Calculated properties

With DFT-HSE06, we obtain for B on Si's site next to In on Si's site in diamond cubic Si (Fd-3m) an acceptor level (−1/0) above E_v of 0.22 eV, an acceptor level (−1/0) below E_c of 0.92 eV, a double acceptor level (−2/−1) above E_v of 0.60 eV and a double acceptor level (−2/−1) below E_c of 0.54 eV.
With DFT-HSE06, we obtain for Pb2Sn2Se2TeS (Cm) (+0.8% uniaxial strain along [010]) a calculated lowest direct band-gap energy E_dir of 0.584 eV, a strain energy per atom of 0.345 meV atom⁻¹ and a uniaxial stress (tension positive) of 0.449 GPa.